formula  symmetry  method  result
NaBi6O4(AsO4)4  No. 2  r2SCAN meta-GGA  Bader partial charge averaged over Na sites 0.90 e; Bader partial charge averaged over Bi sites 2.06 e; Bader partial charge averaged over As sites 2.80 e; Bader partial charge averaged over O sites -1.22 e
SrSiH  No. 166  r2SCAN meta-GGA  Bader partial charge averaged over Sr sites 1.42 e; Bader partial charge averaged over Si sites -0.65 e; Bader partial charge averaged over H sites -0.76 e
K3Pt2O6  No. 148  r2SCAN meta-GGA  Bader partial charge averaged over K sites 0.86 e; Bader partial charge averaged over Pt sites 1.60 e; Bader partial charge averaged over O sites -0.97 e
SrNiIrO6  No. 149  r2SCAN+U  Bader partial charge averaged over Sr sites 1.71 e; Bader partial charge averaged over Ni sites 1.57 e; Bader partial charge averaged over Ir sites 2.28 e; Bader partial charge averaged over O sites -0.93 e
CuRuO4  No. 14  r2SCAN+U  Bader partial charge averaged over Cu sites 1.30 e; Bader partial charge averaged over Ru sites 2.25 e; Bader partial charge averaged over O sites -0.89 e
Pt2Cu5B  No. 55  r2SCAN meta-GGA  Bader partial charge averaged over Pt sites -0.60 e; Bader partial charge averaged over Cu sites 0.17 e; Bader partial charge averaged over B sites 0.35 e
Ga4SnSe7  Pmn21  r2SCAN+rVV10  Bader partial charge averaged over Ga sites 1.07 e; Bader partial charge averaged over Sn sites 0.95 e; Bader partial charge averaged over Se sites -0.75 e
Al4SnO7  Pmn21  r2SCAN meta-GGA  Bader partial charge averaged over Al sites 2.56 e; Bader partial charge averaged over Sn sites 1.47 e; Bader partial charge averaged over O sites -1.68 e